First-principles data

Compound & Space group & Functional & Result \\
\hline
Ca2ZnP2 & P21/c & r²SCAN & effective mass of holes at 24° to the ab-plane normal 0.51 mₑ; hole effective mass along the b axis 0.85 mₑ; hole effective mass along a direction 14° from [101̄] 0.95 mₑ \\
BiZnO2F & P21/m & r²SCAN+rVV10 & hole effective mass along the b axis 0.73 mₑ; m*_h,∥c 2.1 mₑ \\
CaCO3 & Ama2 & r²SCAN & a-axis hole effective mass 1.8 mₑ; m*_h,∥c 4.4 mₑ; hole effective mass along the b axis 14 mₑ \\
monoclinic C₂P₄O₄S₄F₄ & P2/c & r²SCAN+rVV10 & effective hole mass along a direction tilted 3° from the normal to the b–c plane 1.5 mₑ; hole effective mass along the b axis 1.8 mₑ; hole mass 3° off the c-axis 3.0 mₑ \\
CrF3 & R-3c & r²SCAN+U & m_h* (ab plane) 16 mₑ; m*_h,∥c 10 mₑ \\
MnZrCl6 & R-3 & r²SCAN+U+rVV10 & m_h* (ab plane) 3.7 mₑ; m*_h,∥c 18 mₑ \\
tetragonal Ga₄MnMgSe₈ & P4̄ & r²SCAN+rVV10 & m_h* (ab plane) 2.5 mₑ; m*_h,∥c 3.7 mₑ \\
Au2SiS3 & Pnnm & r²SCAN+rVV10 & a-axis hole effective mass 0.56 mₑ; m*_h,∥c 0.68 mₑ; hole effective mass along the b axis 1.7 mₑ \\